First-principles data

- NbVTe<sub>4</sub> in P-3m1, 1/1 SL: PBEsol+DMFT Sommerfeld parameter γ 19.962 mJ/(mol K²)
- (1 0 0)-oriented orthorhombic lanthanum titanium trioxide surface (LaTiO3), 5.6-Å-thick slab: PBEsol+DMFT Sommerfeld parameter γ 7.860 mJ/(mol K²)
- HfMo2Ga2 in P4/mbm: PBEsol+DMFT Sommerfeld parameter γ 5.205 mJ/(mol K²)
- TaRh2Ga in P4/mmm, (110) surface, 4.1 Å film: PBEsol+DMFT Sommerfeld parameter γ 7.276 mJ/(mol K²)